First-principles data

At the PBE+U level, LiMn6O13Ti2 [R-3] shows a volume of the conventional unit cell (hexagonal axes) of 768.2 Å³ and a number of formula units Z of 3.
According to r2SCAN, Hf3N2Zn [P63/mmc] has a unit cell volume (12 atoms) of 169.9 Å³.
At the PBE+D3(BJ) level, ordered W0.25Mo0.75S2 [P-6m2] shows a unit cell volume (12 atoms) of 208.1 Å³ and a volume per atom of 17.34 Å³.
According to PBE, Li8S3Se [Pm-3m] has a unit cell volume of 194.0 Å³ and a number of formula units Z of 1.
According to PBEsol, Co2CuSn4 [C2/m] has a unit cell volume (Z = 2) of 253.0 Å³.
At the r²SCAN+SOC level, cubic NNb shows a unit-cell volume (Z = 4) of 85.86 Å³.
At the r2SCAN level, CoIr2 [P63/mmc] shows a volume of the conventional unit cell of 160.1 Å³ and a number of formula units Z of 4.
According to PBEsol, SiSm2Zn [P4/mmm] has a unit cell volume (Z = 1) of 91.30 Å³.